## tetragonal tungsten disilicide
HSE06 + SOC results
undoped Seebeck coefficient (300 K): 0 μV/K
undoped Seebeck coefficient (600 K): 0 μV/K
undoped Seebeck coefficient (900 K): 0 μV/K

## CuSnIrS4 (space group Imma, orthorhombic)
HSE06 + SOC results
undoped Seebeck coefficient (900 K): -456 μV/K

## CaZnGe (space group P63/mmc, hexagonal)
r2SCAN + SOC results
remark: The undoped crystal's own electrons and holes change the coefficient by 10 μV/K or more up to 10²⁰ per cm³ at 300 K, up to 10²⁰ at 600 K and up to 10²⁰ at 900 K, and the second set's often at heavier doping and lower temperature too. Those values, of which some even have their sign reversed, hang on the overlap, and on giving electrons and holes the same relaxation time. r2SCAN can close a real gap. HSE06 gives these bands no gap
undoped Seebeck coefficient (a, 300 K): 0 μV/K
undoped Seebeck coefficient (a, 600 K): 4 μV/K
undoped Seebeck coefficient (a, 900 K): 8 μV/K
undoped Seebeck coefficient (c, 300 K): -112 μV/K
undoped Seebeck coefficient (c, 600 K): -155 μV/K
undoped Seebeck coefficient (c, 900 K): -168 μV/K

## BaCuAs (space group P-6m2)
HSE06 + SOC results
undoped Seebeck coefficient (a, 600 K): 317 μV/K
undoped Seebeck coefficient (a, 900 K): 219 μV/K
undoped Seebeck coefficient (c, 600 K): 19 μV/K
undoped Seebeck coefficient (c, 900 K): -44 μV/K

## AgCuTiTe3 (space group C2/m, monoclinic)
r2SCAN + SOC results
remark: The undoped crystal's own electrons and holes change the coefficient by 10 μV/K or more up to 10¹⁹ per cm³ at 300 K, up to 10²⁰ at 600 K and up to 10²⁰ at 900 K, and the second set's often at heavier doping and lower temperature too. Those values hang on the gap, and on giving electrons and holes the same relaxation time. r2SCAN usually makes a gap too narrow. HSE06 gives these bands a gap of 0.46 eV
undoped Seebeck coefficient (best conducting, 300 K): 15 μV/K
undoped Seebeck coefficient (best conducting, 600 K): 1 μV/K
undoped Seebeck coefficient (best conducting, 900 K): 31 μV/K
undoped Seebeck coefficient (second, 300 K): 195 μV/K
undoped Seebeck coefficient (second, 600 K): 100 μV/K
undoped Seebeck coefficient (second, 900 K): 59 μV/K

## SrZnSi (space group P63/mmc)
HSE06 + SOC results
undoped Seebeck coefficient (a, 300 K): -7 μV/K
undoped Seebeck coefficient (a, 600 K): 2 μV/K
undoped Seebeck coefficient (a, 900 K): 11 μV/K
undoped Seebeck coefficient (c, 300 K): -40 μV/K
undoped Seebeck coefficient (c, 600 K): -66 μV/K
undoped Seebeck coefficient (c, 900 K): -91 μV/K

## ZnC4N2H4I2 (space group P21/m, monoclinic)
r2SCAN + SOC results
undoped Seebeck coefficient (best conducting, 900 K): -1062 μV/K
undoped Seebeck coefficient (second, 900 K): 714 μV/K

## HgCdSeS (space group R3m, rhombohedral)
HSE06 + SOC results
undoped Seebeck coefficient (300 K): -653 μV/K
undoped Seebeck coefficient (600 K): -373 μV/K
undoped Seebeck coefficient (900 K): -258 μV/K